Au4ZnCdO8 [F-43m] by r2SCAN → conventional cell volume 763.7 Å³, number of formula units Z 4
antifluorite Rb2S [Fm-3m] by PBE → cell volume (12 atoms) 479.7 Å³
MgRbCs$_{2}$Cl$_{5}$ [Immm, orthorhombic] by r2SCAN+rVV10 → unit-cell volume 580.5 Å³, number of atoms in the cell 18
CdBa$_{2}$SeO$_{6}$ [Fm$\bar{3}$m, cubic] by TM → volume of the conventional unit cell (Z = 4) 548.5 Å³
KBr2 [C2/m] by PBEsol → volume of the conventional unit cell 486.6 Å³, number of atoms in the cell 12, volume per atom 40.55 Å³
Fe$_{3}$Ti$_{3}$GeAs$_{2}$ [P$\bar{6}$2m, hexagonal] by r2SCAN → unit-cell volume (9 atoms) 125.9 Å³, volume per atom 13.99 Å³
A15 trivanadium silicide by PBE+D3 → volume of the unit cell (8 atoms) 99.52 Å³, volume per atom 12.44 Å³
AlInGe [P6$_{3}$/mmc, hexagonal] by PBE+D3 → volume of the conventional unit cell (Z = 2) 137.0 Å³, volume per atom 22.83 Å³